When tetragonal Mn6Ti2N7 (P4/mmm) is calculated with r²SCAN, the unit cell volume is 145.5 Å³, the number of atoms in the cell is 15 and the volume per atom is 9.700 Å³.
When orthorhombic Na9H4F5 (Pmmn) is calculated with HSE06+D3, the cell volume V is 434.9 Å³ and the number of formula units Z is 2.
We ran SCAN on Zr4AlAsN2 (P-6m2) and found that its cell volume is 128.8 Å³ and its number of atoms in the cell is 8.
When tetragonal HfTaC2 (P4/nmm) is calculated with PET-OMAD-S (machine-learned potential), the unit cell volume is 92.16 Å³ and the number of atoms in the cell is 8.
When La2Y3SbO8I2 (I4mm) is calculated with r²SCAN, the volume of the unit cell is 603.1 Å³, the number of atoms in the cell is 32 and the volume per atom is 18.85 Å³.
When W28Tc4Si7 (P4mm) is calculated with r²SCAN, the unit cell volume (Z = 1) is 595.5 Å³.
We ran r2SCAN+D3(BJ) on orthorhombic C2Cl2FNS (P212121) and found that its unit cell volume is 552.0 Å³ and its number of formula units Z is 4.
We ran MACE-MPA-0 (machine-learned potential) on rock salt cadmium telluride (Fm-3m) and found that its volume of the conventional unit cell is 231.9 Å³ and its number of atoms in the cell is 8.
When trigonal CdZn7O8 (P3m1) is calculated with PBEsol, the conventional cell volume is 197.5 Å³ and the number of formula units Z is 1.
We ran r²SCAN on Bi2TiO5 (Pnma) and found that its unit-cell volume is 489.0 Å³, its number of atoms in the cell is 32 and its volume per atom is 15.28 Å³.
We ran PET-OMAD-S (machine-learned potential) on monoclinic CsVOBr2Cl2 (C2) and found that its unit cell volume is 405.2 Å³ and its number of formula units Z is 2.
When orthorhombic PtAlCrSe4 (Imma) is calculated with r2SCAN+rVV10, the unit cell volume (Z = 4) is 602.8 Å³.
We ran r²SCAN on rhombohedral NaCu3Te2 (R-3m) (remark: doubtful: this method may have relaxed the cell to another structure than the given one) and found that its unit cell volume (hexagonal axes, Z = 3) is 370.7 Å³ and its volume per atom is 20.59 Å³.
When monoclinic silver aluminum selenide (Cm) is calculated with PET-OMat-S (machine-learned potential), the unit cell volume (Z = 2) is 207.7 Å³ and the volume per atom is 25.97 Å³.
We ran r²SCAN on orthorhombic SrCd2Sb2 (Pnma) and found that its cell volume V is 613.0 Å³ and its number of atoms in the cell is 20.
We ran LDA on cubic BaLaTi2O6 (Fm-3m) and found that its unit cell volume is 475.6 Å³ and its number of atoms in the cell is 40.
When trigonal HfNb3S6Te2 (P3m1) is calculated with r2SCAN+D3(BJ), the unit-cell volume (Z = 1) is 262.7 Å³.
We ran GFN1-xTB (tight binding) on In4AsP2Sb (I-42m) and found that its volume of the conventional unit cell is 457.3 Å³ and its number of formula units Z is 2.
When La2CuO4 (Cmce) is calculated with SevenNet-0 (machine-learned potential), the conventional cell volume (28 atoms) is 391.6 Å³ and the volume per atom is 13.99 Å³.
We ran rev-vdW-DF2 on NbSeTe (P63mc) and found that its unit cell volume is 151.9 Å³, its number of formula units Z is 2 and its volume per atom is 25.32 Å³.
We ran PBEsol on hexagonal V2WTa3C6 (P-6) and found that its cell volume V (12 atoms) is 130.1 Å³.
We ran PBEsol on K2NiF4-type strontium orthostannate (I4/mmm) and found that its unit-cell volume is 206.3 Å³, its number of formula units Z is 2 and its volume per atom is 14.74 Å³.
When orthorhombic Mn2GaAl (Pmmm) is calculated with MACE-MPA-0 (machine-learned potential), the volume of the conventional unit cell is 54.18 Å³ and the number of formula units Z is 1.
We ran SevenNet-l3i5 (machine-learned potential) on tetragonal Sc4NbV3Si4 (I-42m) and found that its unit-cell volume is 413.6 Å³ and its number of formula units Z is 2.